According to DFT-r2SCAN, chalcopyrite AgInSe2 (I-42d) has a conventional cell volume (16 atoms) of 449.1 Å³.
At the DFT-r2SCAN level, scheelite-type calcium tungsten oxide shows a volume of the conventional unit cell (Z = 4) of 311.8 Å³ and a volume per atom of 12.99 Å³.